Simulation summary

PbZn3Se2Te2 in Pm | PBEsol | unit-cell volume (8 atoms) 224.7 Å³
In2AlP2As in P3m1 | PET-OMat-S (machine-learned potential) | unit-cell volume 152.6 Å³ | number of atoms in the cell 6
Ca2AgGaTe4 in I-42m | LDA | unit-cell volume 555.5 Å³ | number of formula units Z 2
LiMg2Al in Fm-3m | r2SCAN | unit-cell volume 306.4 Å³ | number of atoms in the cell 16 | volume per atom 19.15 Å³
In2Al5As6Bi in R3m | PBEsol | unit-cell volume (hexagonal axes, Z = 3) 1064 Å³ | volume per atom 25.32 Å³
rock-salt YP in Fm-3m | PBEsol | unit-cell volume (Z = 4) 175.9 Å³
Li3BiS4 in P6_3/mmc | r2SCAN+rVV10 | unit-cell volume (16 atoms) 297.9 Å³ | volume per atom 18.62 Å³
FeCo6 in R-3 | r2SCAN | unit-cell volume (hexagonal axes, Z = 3) 229.7 Å³